Calculated properties

DFT (r2SCAN) run on Ta2Nb4Si3C3 (#15) finished: energy above hull = 83 meV/atom, cohesive energy = 7.14 eV/atom, states at Fermi level = 0.29 per eV per atom, unenhanced Sommerfeld coefficient = 8.3 mJ/(mol K²), density = 8.53 g/cm³, formation energy with spin-orbit coupling = -0.599 eV/atom
DFT (r2SCAN) run on La2MnIr4As3 (#115) finished: energy above hull = 62 meV/atom, cohesive energy = 5.68 eV/atom, states at Fermi level = 0.45 per eV per atom, unenhanced Sommerfeld coefficient = 10.6 mJ/(mol K²), density = 11.91 g/cm³, formation energy with spin-orbit coupling = -0.844 eV/atom
PBEsol+DMFT run on CsCl-type RuSi (Pm-3m) finished: electronic heat capacity coefficient γ = 0.516 mJ/(mol K²)
PBEsol+DMFT run on Ti2Co4GaAl (#123), P4/mmm site ordering, fraction of unlike pairs = 67% finished: electronic heat capacity coefficient γ = 32.152 mJ/(mol K²)
DFT (r2SCAN) run on CaCoSn3 (#107) finished: energy above hull = 94 meV/atom, cohesive energy = 3.55 eV/atom, states at Fermi level = 0.44 per eV per atom, unenhanced Sommerfeld coefficient = 5.15 mJ/(mol K²), density = 6.46 g/cm³, formation energy with spin-orbit coupling = -0.234 eV/atom
DFT (r2SCAN) run on Sr3Rh2Ga (#62) finished: energy above hull = 63 meV/atom, cohesive energy = 3.58 eV/atom, states at Fermi level = 0.54 per eV per atom, unenhanced Sommerfeld coefficient = 7.68 mJ/(mol K²), density = 5.38 g/cm³
DFT (r2SCAN) run on BaYAgS3 (#63) finished: vibrational entropy (50 K) = 29.4 J/(mol K), vibrational entropy (100 K) = 81.0 J/(mol K), vibrational entropy (200 K) = 161.4 J/(mol K), vibrational entropy (298 K) = 216.0 J/(mol K), vibrational entropy (600 K) = 317.4 J/(mol K), vibrational entropy (1000 K) = 393.0 J/(mol K)
DFT (r2SCAN) run on Y3PtAu2 (P4/mmm) finished: energy above hull = 58 meV/atom, cohesive energy = 5.18 eV/atom, states at Fermi level = 0.63 per eV per atom, unenhanced Sommerfeld coefficient = 9.00 mJ/(mol K²), density = 10.57 g/cm³, formation energy with spin-orbit coupling = -1.041 eV/atom
DFT (r2SCAN) run on Sc6Rh2In (Immm) finished: energy above hull = 29 meV/atom, cohesive energy = 4.79 eV/atom, states at Fermi level = 1.01 per eV per atom, unenhanced Sommerfeld coefficient = 21.33 mJ/(mol K²), density = 5.11 g/cm³
PBEsol+DMFT run on TiTaZnC(11-20) surface (#160), film thickness 4.6 Å finished: electronic heat capacity coefficient γ = 10.312 mJ/(mol K²)
DFT (r2SCAN) run on Li2Ba2RuO6 (#12) finished: energy above hull = 39 meV/atom, cohesive energy = 4.89 eV/atom, states at Fermi level = 0.37 per eV per atom, unenhanced Sommerfeld coefficient = 9.7 mJ/(mol K²), density = 5.76 g/cm³
r²SCAN+rVV10 run on SnTaSe4 (C2/m) finished: energy above hull = 43 meV/atom, cohesive energy = 4.42 eV/atom, states at Fermi level = 0.43 per eV per atom, unenhanced Sommerfeld coefficient = 6.06 mJ/(mol K²), density = 6.80 g/cm³, formation energy with spin-orbit coupling = -0.645 eV/atom
DFT (r2SCAN) run on SrMg2Al2N4 (#8) finished: vibrational entropy (50 K) = 5.4 J/(mol K), vibrational entropy (100 K) = 26.1 J/(mol K), vibrational entropy (200 K) = 82.8 J/(mol K), vibrational entropy (298 K) = 137.7 J/(mol K), vibrational entropy (600 K) = 267.3 J/(mol K), vibrational entropy (1000 K) = 374.4 J/(mol K)
PBEsol+DMFT run on L10 NbIr, ε_[100] = -0.5%, uniaxial finished: electronic heat capacity coefficient γ = 4.048 mJ/(mol K²)
DFT (r2SCAN) run on Ta6Nb3Pt (#11) finished: energy above hull = 40 meV/atom, cohesive energy = 7.44 eV/atom, states at Fermi level = 0.91 per eV per atom, unenhanced Sommerfeld coefficient = 21.5 mJ/(mol K²), density = 14.66 g/cm³, formation energy with spin-orbit coupling = -0.174 eV/atom
r²SCAN+rVV10 run on Ba3Au2Sb2 (#12) finished: energy above hull = 106 meV/atom, cohesive energy = 3.83 eV/atom, states at Fermi level = 0.52 per eV per atom, unenhanced Sommerfeld coefficient = 8.54 mJ/(mol K²), density = 7.35 g/cm³, formation energy with spin-orbit coupling = -0.984 eV/atom
DFT (r2SCAN) run on SrGeRuO5 (#15) finished: vibrational entropy (50 K) = 10.4 J/(mol K), vibrational entropy (100 K) = 38.4 J/(mol K), vibrational entropy (200 K) = 101.6 J/(mol K), vibrational entropy (298 K) = 156.0 J/(mol K), vibrational entropy (600 K) = 274.4 J/(mol K), vibrational entropy (1000 K) = 371.2 J/(mol K)
DFT (r2SCAN) run on LaZnAl3 (#107) finished: energy above hull = 0.0 meV/atom, cohesive energy = 3.71 eV/atom, states at Fermi level = 0.27 per eV per atom, unenhanced Sommerfeld coefficient = 3.20 mJ/(mol K²), density = 4.66 g/cm³
PBEsol+DMFT run on MgRh2B2 (#139) finished: electronic heat capacity coefficient γ = 1.855 mJ/(mol K²)
DFT (r2SCAN) run on Ca3Mg4Zn4 (#71) finished: energy above hull = 44 meV/atom, cohesive energy = 1.90 eV/atom, states at Fermi level = 0.61 per eV per atom, unenhanced Sommerfeld coefficient = 15.7 mJ/(mol K²), density = 3.06 g/cm³
PBEsol+DMFT run on CaCoRuP2 (#22) finished: electronic heat capacity coefficient γ = 6.090 mJ/(mol K²)
PBEsol+DMFT run on RuNi3Cu2 (#156) finished: electronic heat capacity coefficient γ = 37.650 mJ/(mol K²)
DFT (r2SCAN) run on Hf2NbGe2 (#127) finished: energy above hull = 0.0 meV/atom, cohesive energy = 6.13 eV/atom, states at Fermi level = 0.36 per eV per atom, unenhanced Sommerfeld coefficient = 4.30 mJ/(mol K²), density = 10.98 g/cm³, formation energy with spin-orbit coupling = -0.748 eV/atom
DFT (r2SCAN) run on Fe2CoPdN (#123) finished: energy above hull = 31 meV/atom, cohesive energy = 4.73 eV/atom, states at Fermi level = 0.53 per eV per atom, unenhanced Sommerfeld coefficient = 6.25 mJ/(mol K²), density = 8.59 g/cm³